First-principles data

* Pb3O4 (space group Pbam): r2SCAN, of the electrons alone, at long wavelengths RI 2.431, linear birefringence 0.189; vs observed: Pb3O4 (minium): refractive index = 2.42 (at 589 nm, single listed value); Pb3O4 (tetragonal, P42/mbc): size of the birefringence = 0.01 (at 589 nm)
* rhombohedral Sr<sub>2</sub>NiZrO<sub>6</sub> (space group R-3): r2SCAN, of the electrons alone, at long wavelengths RI 2.660, linear birefringence 0.002
* Li2TiO3 (space group Imm2): r2SCAN, of the electrons alone, at long wavelengths RI 2.140, linear birefringence 0.390
* rhombohedral CaSnO<sub>3</sub> (space group R3c): r2SCAN, of the electrons alone, at long wavelengths RI 1.975, linear birefringence 0.027